Simulation summary

1. corundum-type titanium sesquioxide: r²SCAN+rVV10 density 4.66 g/cm³, energy above competing phases 19 meV/atom, cohesive energy 6.90 eV/atom, states at Fermi level 0.22 per eV per atom [measured: density 4.486 g/cm³ (298 K), cohesive energy 6.666 eV per atom]
2. VRu2Rh in Cmcm, no spin: r2SCAN density 10.99 g/cm³, cohesive energy 5.92 eV/atom, states at Fermi level 0.907 per eV per atom
3. thorium tritelluride in P21/m: rev-vdW-DF2 density 7.26 g/cm³ [measured: density 7.44 g/cm³ (monoclinic, X-ray)]
4. Cs2NaTaO4 in P21/m: r2SCAN density 5.30 g/cm³, energy above competing phases 6 meV/atom, cohesive energy 5.18 eV/atom